PBEsol gives Cs2KAg3C6 [C2/m, no. 12] (remark: doubtful: it relaxed to a cell whose proportions differ from the given one's by over 8%) an average electron effective mass of 0.49 mₑ.
r²SCAN predicts that Ba3MgRu2O9 [P63/mmc, no. 194] has an average electron effective mass of 3.40 mₑ.
r²SCAN gives ScWN3 [P21/m, no. 11] an average electron effective mass of 0.79 mₑ.
r2SCAN+U gives Cr2PaMoO8 [C2] an average electron effective mass of 1.70 mₑ.
r²SCAN predicts that Sr3Ga2P4 [C2/c, no. 15] has an average electron effective mass of 0.54 mₑ.
r²SCAN gives cubic perovskite BaPuO3 an average electron effective mass of 2.60 mₑ.
r2SCAN+U gives CaMnTeO6 [P-31c] an average electron effective mass of 20.00 mₑ.
r2SCAN+rVV10 gives C6H12N2O6P2Zn2 [P21/c, no. 14] an average electron effective mass of 2.00 mₑ.
r2SCAN+rVV10 predicts that LiHF [Fmmm] has an average electron effective mass of 0.91 mₑ.
r²SCAN predicts that Ag2ZrF7 [C2/c, no. 15] has an average electron effective mass of 4.40 mₑ.
PBEsol gives Y6WS12 [R-3, no. 148] (-2.4% biaxial strain in the (0001) plane) an average electron effective mass of 0.61 mₑ.
r²SCAN predicts that RbBa2IO6 [R-3] has an average electron effective mass of 0.63 mₑ.
r²SCAN predicts that CeAcTaN4 [Cmcm] has an average electron effective mass of 2.50 mₑ.
LDA predicts that Hg6Se5S [C2, no. 5] has an average electron effective mass of 1.37 mₑ.
GAM gives RbLiGa2S4 [I-4, no. 82] an average electron effective mass of 0.38 mₑ.
PBEsol+D3(BJ) gives MgHgO2 [C2/c] an average electron effective mass of 0.42 mₑ.
r²SCAN gives Ag2AsS2 [Pc, no. 7] an average electron effective mass of 0.55 mₑ.
HSE06 predicts that Na2HgSiSeTe3 [Cm, no. 8] has an average electron effective mass of 0.16 mₑ.
r2SCAN+rVV10 gives TeF4 [C2/c, no. 15] an average electron effective mass of 1.20 mₑ.
r2SCAN+rVV10 gives AsO2 [P-1] an average electron effective mass of 1.10 mₑ.
r2SCAN+rVV10 gives Rb2TlVSe4 [I-42m] an average electron effective mass of 1.50 mₑ.
HSEsol predicts that NaSrZnBi [F-43m, no. 216] has an average electron effective mass of 0.20 mₑ.
r²SCAN gives LuAgSe2 [P-3m1, no. 164] an average electron effective mass of 0.62 mₑ.
r²SCAN predicts that GdNpO4 [P4/mmm, no. 123] has an average electron effective mass of 2.10 mₑ.